Simulation summary

With r²SCAN+D3(BJ), we obtain for Hf₄Se₇Te [P3m1] a cell volume (12 atoms) of 310.5 Å³.
Calculations on Li₂NaTa₃O₉ [P-3m1] with HSE06 yield a cell volume of 183.3 Å³ and a number of atoms in the cell of 15.
With optB88-vdW, we obtain for CsRbSr₂Sb₂ [P4mm] a cell volume of 283.8 Å³, a number of formula units Z of 1 and a volume per atom of 47.29 Å³.
Calculations on LaCoNiAs₂ [I-4m2] with SevenNet-0 (machine-learned potential) yield a cell volume (Z = 2) of 173.2 Å³.
With rev-vdW-DF2, we obtain for VMoS2Se2 [C2/m] a cell volume of 224.0 Å³ and a number of formula units Z of 2.
With PBEsol, we obtain for MgPd₅Ga₂ [I4/mmm] a cell volume of 233.6 Å³, a number of atoms in the cell of 16 and a volume per atom of 14.60 Å³.
Calculations on Ni₃TiS₄ [P-43m] with r²SCAN yield a cell volume (8 atoms) of 149.4 Å³ and a volume per atom of 18.67 Å³.
With r²SCAN, we obtain for Sr₂Pb₄Te₃Se₃ [C2/m] a cell volume (24 atoms) of 792.6 Å³.